Calculated properties

With r²SCAN+rVV10, we obtain for triclinic C<sub>32</sub>H<sub>28</sub>Cu<sub>2</sub>N<sub>4</sub>O<sub>12</sub> in P-1, no. 2 a distance to the convex hull of 212 meV per atom, a cohesive energy per atom of 5.12 eV atom⁻¹ and a density of 1.78 g cm⁻³. Calculations on cubic InRhEr<sub>4</sub> in F-43m, no. 216 with r2SCAN yield a heat of formation of -0.66 eV atom⁻¹. Calculations on orthorhombic Co<sub>2</sub>ZrEr in Amm2, no. 38 with PBEsol yield a heat of formation of -0.18 eV atom⁻¹. With r²SCAN+U, we obtain for monoclinic MnP<sub>4</sub>O<sub>11</sub> in P2<sub>1</sub>/c, no. 14 a distance to the convex hull of 0.0 meV per atom and a density of 2.68 g cm⁻³. With r²SCAN+rVV10, we obtain for monoclinic C<sub>15</sub>H<sub>10</sub>KNO<sub>5</sub> in P2<sub>1</sub>, no. 4 an electron band mass of 8.10 m₀. With LDA, we obtain for a neutral V<sub>C</sub> center in monoclinic Ga<sub>3</sub>SiCN<sub>3</sub> in Pm, no. 6 (32-atom cell, from the pure elements) (remark: doubtful: it includes the strain energy of another functional's geometry) a defect formation enthalpy ΔH<sub>f</sub> of 4.49 eV. Calculations on a TiNBr/CdPSe<sub>3</sub> van der Waals heterostructure with r²SCAN+rVV10 with HSE06 band edges (remark: this method failed a lab check: barrier for holes) yield a hole barrier from CdPSe<sub>3</sub> into TiNBr of 0.706 eV. Calculations on a film of Mg<sub>2</sub>Ge (111) on hexagonal MoTe<sub>2</sub> (0001) with r²SCAN+rVV10 yield a work of separation (WoS) of 0.405 J/m^2, a shortest interatomic distance across the interface of 3.07 Å and a dipole-induced potential shift at the interface of -0.647 eV. With r²SCAN+rVV10 with HSE06 band edges, we obtain for a Ta (110)/Cu<sub>3</sub>NbSe<sub>4</sub> (110) Schottky contact (remark: this method failed a lab check: a barrier's change between two metals on one substrate) an n-SBH of 0.69 eV and a p-SBH of 1.46 eV. With G0W0 from r²SCAN, we obtain for zircon-type yttrium vanadate a minimum over k of E<sub>c</sub>(k) − E<sub>v</sub>(k) in r2SCAN-based G0W0 of 5.20 eV and an E<sub>g</sub>,dir − E<sub>g</sub> (G0W0 on r2SCAN) of 0.00 eV. As measured, it has a band gap of 3.8 eV. With r²SCAN+rVV10, we obtain for monoclinic Os<sub>2</sub>ErHoB<sub>4</sub> in P2<sub>1</sub>/m, no. 11 a cell volume per atom of 12.1 Å^3/atom. With r²SCAN+SOC, we obtain for orthorhombic IGZO in Cmcm, no. 63 a conductivity-to-relaxation-time ratio (undoped, a direction, 900 K) of 0.00066 ×10¹⁸ per Ω m s, an undoped electrical conductivity over relaxation time along the b axis at 900 K of 0.00054 ×10¹⁸ per Ω m s and an intrinsic c-axis conductivity per unit relaxation time (σ<sub>c</sub>/τ) at T = 900 K of 0.00054 ×10¹⁸ per Ω m s. Calculations on a Pm<sub>Sr</sub> center in monoclinic MgSrP<sub>3</sub>O<sub>2</sub>N<sub>5</sub> in P2<sub>1</sub>/c, no. 14 (in the growth that favours it most) with r²SCAN with HSE06 band edges yield a formation energy with the Fermi level at midgap of 0.71 eV. Calculations on the C<sub>N</sub>–Al<sub>Si</sub> complex in orthorhombic disilicon dinitride oxide in Cmc2<sub>1</sub>, no. 36 with r2SCAN (remark: the host may rearrange around Al_Si–C_N(+2)) yield an ε(2+/0) − E<sub>v</sub> of 0.15 eV. With PBEsol, we obtain for tetragonal Ru<sub>3</sub>Mo<sub>2</sub> in I4/mmm, no. 139 a near-Fermi-level density of states (DOS, window half-width ≈ 0.2 eV) of 1.253 states/eV per atom. With r2SCAN, we obtain for TaMn7Ni8As8 in F-43m a cell volume per atom of 14.9 Å^3/atom. With TASK, we obtain for tetragonal ordered CdSn<sub>0.5</sub>Si<sub>0.5</sub>As<sub>2</sub> in I-4, no. 82 a hole effective mass (harmonic mean over directions) of 0.181 m₀. With r²SCAN+rVV10, we obtain for a film of CoGa<sub>3</sub> (111) on LaCu<sub>2</sub> (0001), lattice match 2 a work of separation (WoS) of 2.67 J/m^2, a shortest interatomic distance across the interface of 2.37 Å and a ΔΦ (CoGa<sub>3</sub> relative to LaCu<sub>2</sub>) of 0.127 eV. Calculations on Nb14WAl in P4/mmm with r2SCAN yield a Fermi-level density of states of 1.10 per eV per atom. With r2SCAN, we obtain for orthorhombic Zn<sub>6</sub>Mg<sub>6</sub>La in Immm, no. 71 a hyperbolic bandwidth of 0.00 eV and a mean ε2 over 800–2500 nm (interband only, no Drude term) of 62. Calculations on Li4CrSbO6 in C2 with r²SCAN+U yield a distance to the convex hull of 0.0 meV per atom, a density of 4.50 g cm⁻³ and an energy of formation including the spin-orbit interaction of -2.212 eV atom⁻¹. Calculations on a S<sub>F</sub> center in orthorhombic ordered Sr<sub>2.5</sub>Ca<sub>0.5</sub>AlO<sub>4</sub>F in Fmm2, no. 42 (in the growth that favours it most) with r²SCAN with HSE06 band edges (remark: further charges may be stable) yield a formation energy at the VBM for charge state +1 of 2.57 eV, a formation energy at the VBM for charge state 0 of 4.00 eV and a formation energy at the VBM for charge state -1 of 5.12 eV. Calculations on Gd2O2(CN2) in P-3m1 with PBEsol, at the ground state's structure yield an estimated depth of the Ce³⁺ 5d level below the conduction band edge of 0.53 eV. Calculations on triclinic PaFeTlO<sub>5</sub> in P-1, no. 2 with HSE06 yield a theoretical minimum direct band gap of 1.28 eV and a theoretical band gap including spin-orbit coupling of 1.12 eV. Calculations on Pnnm PtO2(010) on C2/c Y2MoO6(010) with r²SCAN+rVV10 yield a work of separation (WoS) of 2.58 J/m^2, a shortest interatomic distance across the interface of 1.95 Å and a dipole-induced potential shift at the interface of 2.06 eV. With r²SCAN+SOC, we obtain for mobile holes (h⁺) in rhombohedral ordered CdTe<sub>0.5</sub>Se<sub>0.5</sub> in R3m, no. 160 (remark: The undoped crystal's own electrons and holes change the coefficient by 10 μV/K or more up to 10¹⁸ per cm³ at 600 K and up to 10¹⁹ at 900 K, and the second set's often at heavier doping and lower temperature too. Those values, of which some even have their sign reversed, hang on the gap, and on giving electrons and holes the same relaxation time. r2SCAN usually makes a gap too narrow. HSE06 gives these bands a gap of 0.77 eV) a thermoelectric power at 300 K and a carrier density of 1e+18 cm⁻³ of 383 μV/K, a thermoelectric power at 300 K and a carrier density of 1e+19 cm⁻³ of 201 μV/K, a thermoelectric power at 300 K and a carrier density of 1e+20 cm⁻³ of 81 μV/K and a thermoelectric power at 300 K and a carrier density of 1e+21 cm⁻³ of 26 μV/K. With r2SCAN, we obtain for In2GaP2Sb in Cm (remark: without LO-TO splitting) an ω<sub>max</sub>(Γ) of 346 cm⁻¹. With r2SCAN, we obtain for orthorhombic Al<sub>2</sub>VTi<sub>2</sub> in Amm2, no. 38 a ρλ figure of merit along the worst transport axis of 40.4 ×10⁻¹⁶ Ω m². Calculations on rhombohedral Ga<sub>3</sub>In<sub>2</sub>NAs<sub>4</sub> in R3m, no. 160 with HSE06 yield a cell volume per atom of 22.3 Å^3/atom. Calculations on C10H8Cl2N2OPb in C2 with r²SCAN+rVV10 yield a principal component of the electric field gradient at the oxygen site of 25.7 ×10²¹ V/m², an asymmetry parameter η of the O EFG tensor of 0.45, a magnitude of e²qQ/h at the O site of 15.9 MHz and a frequency of the uppermost O NQR line of 4.60 MHz. Calculations on cubic Zn<sub>4</sub>Pd<sub>4</sub>Ba<sub>3</sub> in I-43m, no. 217 with r2SCAN yield a magnitude of e²qQ/h at the Pd site of 106 MHz, a frequency of the uppermost Pd NQR line of 31.9 MHz, a principal component of the electric field gradient at the zinc site of -8.93 ×10²¹ V/m², an asymmetry parameter η of the Zn EFG tensor of 0.00, a magnitude of e²qQ/h at the Zn site of 26.3 MHz and a frequency of the uppermost Zn NQR line of 7.90 MHz. Calculations on rhombohedral NpY<sub>3</sub>Na<sub>3</sub>S<sub>8</sub> in R-3m, no. 166 with r2SCAN yield a size of the spin moment per neptunium atom with spin-orbit interaction included of 2.77 μ_B.